Crystal	Space group	System	measured	Theory	Remark	Result
C12H10BiI3N2	P-1	-	-	r²SCAN+rVV10	-	C24 2.2 GPa; C25 -0.3 GPa; C26 25.9 GPa; C34 -0.6 GPa; C35 0.8 GPa; C36 -1.4 GPa
α-Mg3Bi2	P-3m1, #164	-	formation enthalpy -36.5 kcal/mol	r²SCAN+rVV10	-	ΔH_f -0.31 eV/atom
Mo3Se4	R-3	-	-	r²SCAN	-	mean interband ε″ (800–2500 nm) 11
YZnSi (yttrium zinc silicide)	I41md, #109	-	-	r²SCAN	-	mean interband ε″ (800–2500 nm) 16
Cs2NbBr2Cl4	I4/mmm, #139	-	-	r²SCAN+rVV10 shifted to the HSE06 gap	-	refractive index in the long-wavelength limit 1.91; optical permittivity ε_opt 3.67; index of refraction n for 589 nm light 1.75; optical birefringence (λ → ∞) 0.072; birefringence at 589 nm 0.096; direct-transition absorption onset at α = 1 × 10⁴ cm⁻¹ 1.69 eV
RbDyS2	R-3m	Fe on Dy's site	-	DD-RSH-CAM	4f levels left out	(0/3+) thermodynamic transition level above the valence band edge 0.33 eV; (0/3+) thermodynamic transition level below the conduction band edge 3.62 eV; (-/0) thermodynamic transition level above the valence band edge 1.93 eV; (-/0) thermodynamic transition level below the conduction band edge 2.02 eV
SrYAgSeS2	Cmcm, #63	-	-	r²SCAN	-	m_e* along a 0.45 m₀; electron effective mass along c 1.3 m₀; electron effective mass m_e* along the b direction 1.7 m₀
Mg3Pd12Te (magnesium palladium telluride)	P4/mmm, #123	-	-	r²SCAN	-	N_4d(E_F) of Pd in states/(eV·Pd atom) 0.95; N_5s(E_F) of Te in states/(eV·Te atom) 0.033; N_5p(E_F) of Te in states/(eV·Te atom) 0.71
La3ZnAlS7 (lanthanum zinc aluminum sulfide)	P63, #173	-	-	r²SCAN	-	average ħω_LO 33 meV
KPO2NH	R-3, #148	-	-	HSE06	-	theoretical band-gap energy 7.14 eV
Rb4RaCl6 (rubidium radium chloride)	Cmcm, #63	-	-	r²SCAN+rVV10	-	d_NN(Ra–Cl) 3.11 Å; d_NN(Rb–Cl) 3.11 Å
Al2SiTe	I-42d, #122	-	-	HSE06 + spin-orbit coupling	-	S_a (undoped, 900 K) -167 μV/K; Seebeck coefficient S_c of the undoped material at 900 K 83 μV/K
molybdenite (MoS2)	P63/mmc, #194	Nd incorporated on the Mo sublattice	-	r²SCAN+rVV10 with HSE06 band edges	further charges may be stable	non-4f unpaired-electron count for net charge 0 1; non-4f unpaired-electron count for net charge -1 0.00
K2Se5S4	P1, #1	-	-	r²SCAN+rVV10	-	hull distance 69 meV/atom; E_coh 2.90 eV/atom; ρ_calc 3.13 g/cc
Ba3GeO5	R3m, #160	-	-	r²SCAN	-	Δa/a (%) per 1% ΔV/V 0.30; per cent change in c-axis length for a unit-cell volume change of 1 per cent 0.41
intermetallic Hf3Ti2Co2Pd13	C2/m, #12	-	-	r²SCAN	the magnetic order is undecided	largest site-resolved magnetic moment 1.66 Bohr magnetons; μ_0M 0.00 T; magnitude of the spin polarisation P at the Fermi energy 0.00 %; energy change from FM to the most stable non-FM ordering -2 meV per magnetic atom
cubic BaFeO3	Pm-3m	+2.4% uniaxial strain along [111]	-	optPBE-vdW	-	DOS near E_F (about ±0.2 eV) 0.252 states/eV per atom; spin polarization ratio near the Fermi energy -19.61 %; largest single-site spin moment (m_max) 2.872 Bohr magnetons; strain energy E_s 5.519 meV/atom; applied uniaxial stress (σ > 0 for tension) 5.969 GPa
AuTe2Cl	Cmcm, #63	-	-	HSE06 + spin-orbit coupling	-	intrinsic c-axis conductivity normalised by the relaxation time τ at 300 K 17 ×10¹⁸ per Ω m s; intrinsic c-axis conductivity normalised by the relaxation time τ at 600 K 21 ×10¹⁸ per Ω m s; intrinsic c-axis conductivity normalised by the relaxation time τ at 900 K 27 ×10¹⁸ per Ω m s
intermetallic NaCd2(0001) surface	P6/mmm, #191	-	-	r²SCAN+rVV10	-	vacuum work function 2.70 eV
GaAlN2	P3m1	-1.2% biaxial strain in the (10-10) plane	-	BEEF-vdW	-	theoretical E_g^dir 2.862 eV
L12 MnZn3	-	-	-	r²SCAN	-	mean force-constant self-term for Mn 116 N/m; mean force-constant self-term for Zn 88 N/m
intermetallic MgNiPd4Ga2	P4/mmm, #123	-	-	r²SCAN	-	EFG tensor eigenvalue V_zz for Mg -0.45 ×10²¹ V/m²; EFG asymmetry parameter η at the Mg site 0.00; absolute value of eQV_zz/h at the magnesium nucleus 2.18 MHz; highest Mg NQR frequency 0.653 MHz; EFG tensor eigenvalue V_zz for Ni -3.67 ×10²¹ V/m²; EFG asymmetry parameter η at the Ni site 0.00
aluminate sodalite Ca4Al6O12Te	-	-	-	r²SCAN + spin-orbit coupling	-	depth of the split-off band below the valence-band maximum 0.59 eV; valence-band spin splitting Δ_v 0.00 meV; energy separation of the spin-split conduction bands 0.00 meV
Hf3ZrO8 (hafnium zirconium oxide)	P1, #1	-	-	r²SCAN	-	incompressibility 218 GPa
Mg5Cu4Ag	P4/mmm	-	-	r²SCAN	-	reflectivity for light of wavelength 450 nm 82 %; reflectivity for light of wavelength 550 nm 83 %; reflectivity for light of wavelength 633 nm 74 %; reflectivity for light of wavelength 650 nm 72 %
BaRh2Si9 (barium rhodium silicide)	C2/c, #15	(001)-oriented surface, Si-terminated, with 2 Si beneath, from the bulk band edges	-	HSE06	-	VBM depth below vacuum 4.60 eV
Ni12InSb3 (nickel indium antimonide)	P4/mmm, #123	-	-	r²SCAN	-	real relative permittivity (n² − k²) at 633 nm -12; ε_2 at 633 nm 20
Cu2ZnCl4 (copper zinc chloride)	P-42m, #111	-	-	LDA	-	incompressibility 37 GPa
K2SeS4	P41212, #92	-	-	r²SCAN	-	net magnetization 0.00 Bohr magnetons per atom
Cu3SbSe4	I-42m, #121	-	band gap 0.3 eV	HSE06	-	theoretical band-gap energy 0.28 eV
W2CSi	Pmm2, #25	-	-	PET-MAD-S 1.6 (machine-learned potential)	-	shear modulus (VRH average) 97.94 GPa; aggregate Young's modulus Y (VRH) 261.7 GPa; Poisson's ratio ν_H in the Hill approximation 0.336; polycrystalline longitudinal elastic wave velocity v_l 5.523 km/s; transverse acoustic velocity v_T in polycrystalline form 2.746 km/s; θ_D from the mean sound velocity 389.8 K
CoNiSi4 (cobalt nickel silicide)	R-3m, #166	-	-	r²SCAN, for the best-conducting or the mean polarisation	above a zero of ε1 at 1.57 eV that is too damped to count	lowest plasmon excitation energy (polarization-averaged or polarized along the best-conducting direction) 20.58 eV